First-principles data

compound; space group; theory; pressure derivative of the band gap [meV/GPa]; calculated hydrostatic deformation potential of the gap (dE_g/dlnV) [eV]; calculated volume deformation potential of the minimum direct band gap [eV]; bulk modulus of elasticity [GPa]
C4H14Al2N2O10P2; P21/c; r2SCAN+rVV10; 125; -3.65; -3.65; 29.3